[the study of a defect in DD-RSH-CAM (with r2SCAN's lattice and size correction)] ZnGa2SiAs4 [I-42m], H_i defect: defect acceptor level above the VBM (DD-RSH-CAM) = 0.96 eV, DD-RSH-CAM depth of the defect's deepest level from the nearer band edge = 0.86 eV, depth of the hydrogen interstitial donor level below the conduction band edge, from DD-RSH-CAM = 0.86 eV, H⁺ interstitial formation energy for EF at the top of the valence band (DD-RSH-CAM, chemical potential set by H2 gas) = 1.08 eV